Simulation summary

According to DFT-r2SCAN, MgPd2F8 (C2/m) has an elastic constant (C46) of 3.0 GPa.
According to r²SCAN with HSE06 band edges, V(B) in Sr₆YAl(BO₃)₆ (R3̄, rhombohedral) has a zero phonon line (electron capture at charge -2) of 3.56 eV, a relaxation energy (electron capture at charge -2) of 1.38 eV, a mean phonon energy (electron capture at charge -2) of 50 meV, a lower bound on the Huang Rhys factor (electron capture at charge -2) of 27.4, a classical barrier to nonradiative capture (electron capture at charge -2) of 0.86 eV and an emission peak if radiative (electron capture at charge -2) of 2.18 eV.
At the DFT-r2SCAN level, LaNi₂Si₂ (I4/mmm, tetragonal) shows a wavelength (dip in reflectance) of 670 nm and a reflectance (dip in reflectance) of 38 %.
At the DFT-r2SCAN level, Sr₆HoSc(BO₃)₆ (R3̄, rhombohedral) (remark: 4f levels left out) shows a calculated band gap of 5.27 eV.